Mg2GeSiN4 [Pmn21] / r2SCAN+rVV10 with independent particles and HSE06's gap / νd: 35.9 / polarization-dependent absorption edge shift: 0.66 eV / independent-particle electronic dielectric constant: 4.16 / theoretical maximum solar cell efficiency for a film 500 nm thick: 0.0 % / abs. coeff. (589 nm): 0.00 per μm
Pb3LaTiNb3O14 [P1] / r2SCAN with independent particles and HSE06's gap / νd: 13.4 / polarization-dependent absorption edge shift: 0.13 eV / independent-particle electronic dielectric constant: 5.70 / theoretical maximum solar cell efficiency for a film 500 nm thick: 4.7 % / abs. coeff. (589 nm): 0.00 per μm